Simulation summary

Crystal & Space group & Theory & Result \\
\hline
Mo$_{4}$Pt & #166 & r2SCAN+SOC & cell volume V (hexagonal axes) 234.1 Å³; number of formula units Z 3 \\
face-centered cubic aluminum & - & PBE & volume of the unit cell (4 atoms) 65.59 Å³; volume per atom 16.40 Å³ \\
LaRu$_{2}$Ge$_{2}$ & #139 & r2SCAN & cell volume (10 atoms) 188.2 Å³ \\
YTlSeTe & #187 & HSE06 & unit cell volume (8 atoms) 255.4 Å³ \\
β-Zn2V2O7 & C2/m & SevenNet-l3i5 (machine-learned potential) & unit cell volume (Z = 2) 278.9 Å³; volume per atom 12.68 Å³ \\
Cr$_{4}$PtCuAu$_{2}$ & #123 & PBE & cell volume V (Z = 1) 118.1 Å³ \\
Mo2CrTaN4 & P-3m1 & BLYP & volume of the conventional unit cell (Z = 1) 82.27 Å³; volume per atom 10.28 Å³ \\
PtAgIn$_{6}$ & #187 & HSE12s+SOC & cell volume V 188.2 Å³; number of formula units Z 1 \\
MgFeO$_{4}$ & #63 & r2SCAN & volume of the conventional unit cell (24 atoms) 285.8 Å³ \\
ordered Mg$_{0.25}$Zn$_{0.75}$SiO$_{3}$ & #5 & PBEsol & unit cell volume 561.0 Å³; number of atoms in the cell 40 \\
CsKNb$_{2}$N$_{4}$ & #216 & HSE06 & conventional cell volume 688.5 Å³; number of formula units Z 4; volume per atom 21.51 Å³ \\
ZrSi$_{2}$C$_{3}$ & #186 & SevenNet-0 (machine-learned potential) & volume of the unit cell (Z = 2) 147.8 Å³ \\
MoAuZn & #99 & HISS+SOC & unit-cell volume (6 atoms) 92.22 Å³ \\
Ca3Ga4MoO12 & Ia-3 & LDA & cell volume V 1826 Å³; number of atoms in the cell 160 \\
Y$_{4}$AsC$_{2}$Se & #10 & HSE06 & volume of the conventional unit cell (8 atoms) 160.4 Å³ \\
CdGaBiSe & #160 & r2SCAN & cell volume (hexagonal axes) 365.3 Å³; number of formula units Z 3 \\
Sn$_{2}$SiGeS$_{4}$Se$_{4}$ & #5 & PBEsol & unit cell volume 641.4 Å³; number of formula units Z 2; volume per atom 26.72 Å³ \\
LaAuSb2 & P4/nmm & MACE-MPA-0 (machine-learned potential) & volume of the unit cell 213.3 Å³; number of atoms in the cell 8; volume per atom 26.67 Å³ \\
Cu$_{5}$Al$_{3}$ & #156 & PBEsol & volume of the unit cell 103.1 Å³; number of atoms in the cell 8; volume per atom 12.89 Å³ \\
CaY$_{2}$HfO$_{6}$ & #35 & HSE06 & cell volume 298.2 Å³; number of atoms in the cell 20 \\
Ni$_{2}$PtMn & #47 & PBEsol & volume of the conventional unit cell (Z = 1) 48.39 Å³ \\
Ga$_{2}$Al$_{2}$As$_{3}$Sb & #35 & r2SCAN & conventional cell volume 389.7 Å³; number of formula units Z 2; volume per atom 24.36 Å³ \\
Ir$_{3}$S$_{8}$ & #148 & r2SCAN+rVV10 & cell volume V (hexagonal axes) 544.8 Å³; number of atoms in the cell 33; volume per atom 16.51 Å³ \\
Ni$_{2}$SnSeS$_{3}$ & #38 & r2SCAN & cell volume V (14 atoms) 255.8 Å³ \\
NaTmS$_{2}$ & #166 & r2SCAN & volume of the conventional unit cell (hexagonal axes, Z = 3) 262.7 Å³ \\
BiTi$_{8}$O$_{7}$ & #65 & r2SCAN & conventional cell volume (32 atoms) 397.1 Å³; volume per atom 12.41 Å³ \\
Ni$_{6}$SiO$_{8}$ & #225 & HSE06 & volume of the unit cell (Z = 4) 565.2 Å³ \\
Ni$_{5}$Pd$_{3}$ & #139 & MEAM (force field) & volume of the conventional unit cell 202.5 Å³; number of formula units Z 2; volume per atom 12.65 Å³ \\
RbFe(S$_{2}$O$_{3}$)$_{2}$ & #12 & r2SCAN+U & unit cell volume (Z = 2) 425.3 Å³; volume per atom 17.72 Å³ \\
Ti3Ag2Al & P4/mmm & r2SCAN+rVV10 & cell volume 99.42 Å³; number of atoms in the cell 6 \\
LiBiZr$_{2}$O$_{6}$ & #123 & MACE-MPA-0 (machine-learned potential) & cell volume 143.8 Å³; number of formula units Z 1 \\
rock-salt strontium sulphide & #225 & PBEsol & cell volume V (Z = 4) 213.5 Å³; volume per atom 26.69 Å³ \\